Computed values

[r2SCAN+U] monoclinic LiVO(AsO₄) [P2₁/m, No. 11]: unit-cell volume (16 atoms) = 192.6 Å³
[Stillinger-Weber (force field)] beta-HgS: unit cell volume = 201.0 Å³, number of formula units Z = 4
[LDA] hexagonal BeO (beryllium oxide) [P6₃/m, No. 176]: unit cell volume (12 atoms) = 96.47 Å³
[PET-MAD-S 1.6 (machine-learned potential)] monoclinic Mg₂Sn₂P₃As [C2, No. 5]: volume of the unit cell = 413.1 Å³, number of formula units Z = 2
[LDA] beta-Sn₃N₄ [P6₃/m, No. 176]: conventional cell volume = 222.2 Å³, number of formula units Z = 2
[r²SCAN] beta-AlF₃: unit-cell volume = 585.6 Å³, number of formula units Z = 12
[HSE] Ti2O3 [Immm]: volume of the unit cell = 111.0 Å³, number of atoms in the cell = 10
[r²SCAN] orthorhombic La-Pt-Bi compound La₄Pt₂Bi [Cmcm, No. 63]: unit-cell volume = 902.4 Å³, number of formula units Z = 4, volume per atom = 32.23 Å³
[rev-vdW-DF2] CdCl2-type CoCl₂: volume of the conventional unit cell (hexagonal axes, Z = 3) = 179.4 Å³
[GGA-PBEsol] FeCr2S4 [Fd-3m]: cell volume V (Z = 8) = 911.6 Å³
[GGA-PBE] cubic Ba-Zr compound BaZr₃ [Fm-3m, No. 225]: unit cell volume = 427.1 Å³, number of formula units Z = 4
[GGA-PBEsol] tetragonal Th₂AgSb₃ (thorium silver antimonide) [P-4m2, No. 115]: volume of the unit cell (6 atoms) = 165.4 Å³, volume per atom = 27.57 Å³
[GGA-PBEsol] orthorhombic RbKAlF₅ (rubidium potassium aluminum fluoride) [Pmmm, No. 47]: cell volume (8 atoms) = 136.4 Å³, volume per atom = 17.05 Å³
[r²SCAN] trigonal In₃Al₃N₄Sb₂ [P3m1, No. 156]: cell volume = 218.3 Å³, number of formula units Z = 1
[PET-OMAD-S (machine-learned potential)] monoclinic Cu₂Se₃S [Pm, No. 6]: cell volume = 108.4 Å³, number of formula units Z = 1
[r²SCAN] rhombohedral Li-Pd-Pt compound Li₂PdPt [R3m, No. 160]: cell volume (hexagonal axes, Z = 3) = 163.7 Å³
[GGA-PBE] cubic NaMgF₃ (sodium magnesium fluoride) [Pm-3m, No. 221]: volume of the unit cell = 63.31 Å³, number of formula units Z = 1
[LDA] tetragonal AgHg₂GaSe₄ (silver mercury gallium selenide) [I-42m, No. 121]: unit cell volume = 414.4 Å³, number of atoms in the cell = 16
[r2SCAN+rVV10] monoclinic CsCuAs (cesium copper arsenide) [C2/m, No. 12]: volume of the conventional unit cell = 364.2 Å³, number of atoms in the cell = 12
[r²SCAN] AgZn2InSe4 [I-4]: volume of the unit cell (Z = 2) = 403.0 Å³
[r²SCAN] orthorhombic Co₅SnAs₂ (cobalt tin arsenide) [Immm, No. 71]: volume of the unit cell = 213.1 Å³, number of formula units Z = 2, volume per atom = 13.32 Å³
[GFN1-xTB (tight binding)] tetragonal Ir-Ni compound Ir₈Ni [I4/mmm, No. 139]: conventional cell volume (18 atoms) = 272.4 Å³
[r2SCAN+rVV10] wurtz-stannite AgCd2GaSe4 [Pmn21]: unit-cell volume = 423.0 Å³, number of atoms in the cell = 16
[MACE-MPA-0 (machine-learned potential)] hexagonal Er-Pt compound ErPt₅ [P6/mmm, No. 191]: unit cell volume (Z = 1) = 109.8 Å³, volume per atom = 18.31 Å³
[r²SCAN] ZnRh2NiC [P4/mmm]: unit cell volume = 59.88 Å³, number of formula units Z = 1
[LDA] T′-La₂CuO₄ [I4/mmm, No. 139]: unit cell volume = 193.9 Å³, number of atoms in the cell = 14
[MACE-MPA-0 (machine-learned potential)] tetragonal MnCoCdSi (manganese cobalt cadmium silicide) [P4mm, No. 99]: unit cell volume = 54.83 Å³, number of formula units Z = 1
[r²SCAN] Ti6Au2ON [Fm-3m]: unit cell volume (Z = 4) = 558.0 Å³
[r²SCAN] tetragonal Sn₅C₃ (tin carbide) [I-42m, No. 121]: unit cell volume = 320.5 Å³, number of atoms in the cell = 16
[GGA-PBEsol] Zr4CN3 [C2/m]: conventional cell volume = 192.4 Å³, number of atoms in the cell = 16, volume per atom = 12.02 Å³
[PET-OMat-S (machine-learned potential)] rhombohedral Sr-Pd-Zn-Ga compound SrPdZnGa [R3m, No. 160]: unit cell volume (hexagonal axes) = 281.9 Å³, number of atoms in the cell = 12
[PET-OMat-S (machine-learned potential)] tetragonal Sr₂MoMnO₆ (strontium molybdenum manganese oxide) [P4/mmm, No. 123]: cell volume V (10 atoms) = 129.7 Å³